First-principles data

compound  symmetry  measured  theory  remark  result
antimony selenide iodide (SbSeI)  P3m1  SbSeI (Pnma): band gap = 1.66 eV (indirect)  rev-vdW-DF2  -  calculated bandgap energy 1.1 eV
NaSbO3/PbTiO3 on CaZr0.5Ge0.5O3(001)  -  -  a dielectric-dependent hybrid+SOC  this method failed a lab check: barrier for electrons  conduction band step from NaSbO3 to PbTiO3 0.897 eV
C2H5N3S2  P21  -  r2SCAN+rVV10 shifted to the HSE06 gap  -  long-wavelength index of refraction 1.97; high-frequency dielectric constant 3.89; 589 nm refractive index 2.06; Δn(λ → ∞) 0.446; birefringence at 589 nm 0.547; Abbe number (νd) 13
C26H26Cd2N4O10  P-1  -  r2SCAN+rVV10  -  mean Bader atomic volume of nitrogen 12.6 Å³; mean Bader atomic volume of hydrogen 5.8 Å³; mean Bader atomic volume of cadmium 15.2 Å³; mean Bader atomic volume of carbon 9.2 Å³; mean Bader atomic volume of oxygen 16.4 Å³
Hf2Rh5PtB  Cm  -  r2SCAN  -  magnetization M 0.0 μB per atom
tricalcium dinitride (Ca3N2)  P-3m1  -  revTPSS  -  V/N 18 Å3/atom
ZnN2F2  P-3m1  -  r2SCAN+rVV10  -  energy above the convex hull 75 meV atom⁻¹; E_coh 4.12 eV atom⁻¹; ρ 3.21 g/cm³
PrGeSi  Imma  -  r2SCAN  -  lightness (L*) 81; CIELAB a* 1; b* value 4; CIELAB chroma C* 4